Simulation summary

Calculations on Ba4Ge15Si8 in Pm-3n with r²SCAN yield a density of 4.96 g/cm³, an energy above competing phases of 132 meV/atom, a cohesive energy of 3.99 eV/atom and a states at Fermi level of 0.78 per eV per atom.

With r2SCAN+U+rVV10, we obtain for CrNbCl6 in C2/m a density of 2.95 g/cm³.